DFT results

Compound	Symmetry	System	Theory	Remark	Result
CaC2N2Se2	C2/c	+3.6% uniaxial strain along [010], other dimensions held	HSE06+BSE	-	binding energy of the lowest zero-momentum exciton 1.069 eV; real part of the complex refractive index at 589 nm with excitonic effects 2.165
bismuth(0001) on a barium oxide (110) substrate	-	-	r2SCAN+rVV10 with HSE06 band edges	-	φ_Bn 0.888 eV
Pd4Sn3	I4/mmm	-	r²SCAN	-	ρλ product along the least favorable axis 29.7 ×10⁻¹⁶ Ω m²
Cs4KCuO2Se	P4/mmm	-	GGA-PBEsol	-	bulk modulus K 22 GPa
amorphous Al0.8Mg0.2O1.4 on GaN	-	-	r2SCAN with hybrid band edges	a learned potential made the glass	hole barrier from GaN into Al0.8Mg0.2O1.4 1.39 eV
Ge(BF4)2	C2/m	-	r2SCAN+rVV10	-	electron m* (∥ b) 1.6 m0; effective mass m_n* for electrons 4° away from the c axis 1.9 m0; electron effective mass m* along a direction tilted 4° from the reciprocal axis a* 4.2 m0
ScNi4Pt	F-43m	-	r²SCAN	-	G 94.2 GPa; Young modulus 243 GPa; Poisson ratio 0.29; volumetric mass density 10.4 g/cm^3; bulk modulus −V(∂P/∂V) 193 GPa; Ranganathan–Ostoja-Starzewski anisotropy index 0.02
SrLaON	Pmma	-	r2SCAN shifted to the HSE06 gap	-	theoretical absorption onset relative to the band gap 0.36 eV; direct-transition absorption onset at α = 10 × 10⁴ cm⁻¹ 2.87 eV; optical absorption coefficient for vertical transitions at a wavelength of 589 nm 0.062 per μm; ideal solar cell efficiency for a 0.5 μm thick absorber with direct absorption only 12.5 %
TiS3	Cmcm	mobile holes (h⁺)	r2SCAN + spin-orbit coupling	The undoped crystal's own electrons and holes change the coefficient by 10 μV/K or more up to 10¹⁹ per cm³ at 600 K and up to 10¹⁹ at 900 K, and the second set's often at heavier doping and lower temperature too. Those values hang on the gap, and on giving electrons and holes the same relaxation time. r2SCAN usually makes a gap too narrow. HSE06 gives these bands a gap of 1.00 eV	Seebeck coefficient S at T = 300 K and doping concentration 1e+18 cm⁻³ 477 μV K⁻¹; Seebeck coefficient S at T = 300 K and doping concentration 1e+19 cm⁻³ 283 μV K⁻¹; Seebeck coefficient S at T = 300 K and doping concentration 1e+20 cm⁻³ 115 μV K⁻¹; Seebeck coefficient S at T = 300 K and doping concentration 1e+21 cm⁻³ 53 μV K⁻¹
BiMnSnO6	Pc	-	r2SCAN+U	-	stiffness matrix element C11 193 GPa; stiffness matrix element C12 126 GPa; stiffness matrix element C13 159 GPa; stiffness matrix element C22 190 GPa; stiffness matrix element C23 156 GPa; stiffness matrix element C33 337 GPa
melt-quenched amorphous Se83Si17	-	-	r2SCAN+rVV10	a learned potential made the glass; its conductivities tend to be high	amorphous limit of thermal conductivity (Cahill–Pohl) at 300 K 0.24 W/(m·K); high-temperature amorphous limit of thermal conductivity (Cahill–Pohl) 0.24 W/(m·K); longitudinal wave velocity 2.03 km/s; transverse sound speed c_T 1.10 km/s
La2(CN2)3	C2/m	-	r²SCAN	-	dimensionless Fröhlich coupling strength for electrons 2.94; binding energy of the electron polaron 153 meV; polaron mass for electrons 1.8 m0; mean longitudinal optical phonon energy 51 meV